First-principles data

| Formula | Symmetry | System | Theory | Remark | Result |
|---|---|---|---|---|---|
| crystalline AlOs/a-HfO₂ gate stack, with 2 interfacial O atoms per nm² | - | - | r2SCAN | a learned potential made the glass; this method failed its lab check | effective work function 4.198 eV |
| trigonal Ti₂S₂SeTe | No. 156 | - | r²SCAN+rVV10 | - | lowest optical phonon at the zone centre (negative if imaginary) 31.71 cm⁻¹ |
| hexagonal intermetallic TbZnSn | No. 194 | - | r2SCAN | - | states at the Fermi level 0.15 per eV per atom |
| LaPt2Al4 | Pnma | - | r2SCAN | - | electrons per atom (filled shells, Al 3p) 2.1; band centre from the Fermi level (filled shells, Al 3p) -3.63 eV |
| monoclinic Zr₅S₈ (zirconium sulfide) | No. 12 | - | r2SCAN | - | mean Bader charge (Zr) 1.96 e; mean Bader charge (S) -1.23 e |
| tetragonal intermetallic Ba₂SrCaCd | No. 123 | - | vdW-DF-cx | - | energy of formation 0.12 eV per atom |
| trigonal Al₄Ga₂N₃As₃ | No. 156 | As-site Te (next to 1 Al and 3 Ga), substituted fraction x = 1/9 | r2SCAN | - | lattice constant a 3.586 Å; lattice constant c 17.89 Å; mean distance from the doped site to its 4 nearest neighbours 2.597 Å; change in volume per atom 2.469 % |
| monoclinic Rb₂NaPuO₄ (rubidium sodium plutonium oxide) | No. 10 | - | r²SCAN+U | - | largest spin moment within a sphere 2.72 μB |